[GGA-PBEsol] Si5Ge2CSn2 (Cm, monoclinic): electronic density of states near the Fermi level (within about 0.4 eV) = 0.089 states/eV per atom, Si5Ge3Sn2–Si5C3Sn2 mixing energy (Cm endmembers as reference) = 27.97 meV atom⁻¹
[rMS-RPBEl] LaPdGeP (P4/nmm, tetragonal), neutral vacancy on the P sublattice (VP), 32-atom cell: electronic density of states near the Fermi level (within about 0.4 eV) = 0.505 states/eV per atom
[HSE] CdSiAs2 (Amm2): electronic density of states near the Fermi level (within about 0.4 eV) = 0.175 states/eV per atom
[r2SCAN+SOC] MoRh2Cu (I4/mmm, tetragonal): electronic density of states near the Fermi level (within about 0.4 eV) = 0.570 states/eV per atom
[LDA] MoCuAl4 (P4/mmm, tetragonal), Co-for-Cu substitution (CoCu), 1 in 4: electronic density of states near the Fermi level (within about 0.4 eV) = 0.526 states/eV per atom
[BEEF-vdW] YZr2Ga9 (P4/mmm, tetragonal) (remark: doubtful): electronic density of states near the Fermi level (within about 0.4 eV) = 0.387 states/eV per atom
[r2SCAN+D3(BJ)-ATM] Pd6Cu2Ge (C2/m): electronic density of states near the Fermi level (within about 0.4 eV) = 0.511 states/eV per atom
[BEEF-vdW] Hf3Zr2N5 (I4/mmm, tetragonal), O-for-N substitution (ON) (next to 1 Hf and 5 Zr), 1 in 25: electronic density of states near the Fermi level (within about 0.4 eV) = 0.329 states/eV per atom
[r²SCAN] MnIrZn4 (C2/m, monoclinic): electronic density of states near the Fermi level (within about 0.4 eV) = 0.225 states/eV per atom, shear modulus (VRH average) = 79.16 GPa, Young's modulus (Voigt–Reuss–Hill average) = 201.0 GPa, largest atomic spin magnetic moment = 3.996 μB, Poisson's ratio (Voigt–Reuss–Hill average) = 0.270, vL (polycrystal) = 4.947 km/s
[r²SCAN] SrAuSnPb (Amm2, orthorhombic), 1 + 1 superlattice: electronic density of states near the Fermi level (within about 0.4 eV) = 0.354 states/eV per atom
[HSE] HfFeB4 (Cmmm, orthorhombic): electronic density of states near the Fermi level (within about 0.4 eV) = 0.222 states/eV per atom
[r2SCAN+SOC] Ca4Pd2Au (R-3m, rhombohedral), neutral vacancy on the Pd sublattice (VPd), 28-atom cell: electronic density of states near the Fermi level (within about 0.4 eV) = 0.515 states/eV per atom
[GGA-PBEsol] Si8C7Ge (Pmm2, orthorhombic), N-for-C substitution (NC) (site 2 of 5), 1 in 14: electronic density of states near the Fermi level (within about 0.4 eV) = 0.111 states/eV per atom
[LDA] 3R-niobium disulfide: electronic density of states near the Fermi level (within about 0.4 eV) = 0.723 states/eV per atom
[r2SCAN+D3(BJ)] HfTaNb2S8 (C2/m, monoclinic), +1% biaxial strain in the (100) plane: electronic density of states near the Fermi level (within about 0.4 eV) = 0.377 states/eV per atom, ΔE vs. the undeformed cell = 2.510 meV atom⁻¹, direction-averaged in-plane stress σip (positive for tension) = 1.932 GPa
[rMS-RPBEl] Pt4S2Se3Te3 (Pm, monoclinic), neutral Se-on-Te antisite defect (SeTe) (site 3 of 3), 24-atom cell: electronic density of states near the Fermi level (within about 0.4 eV) = 0.272 states/eV per atom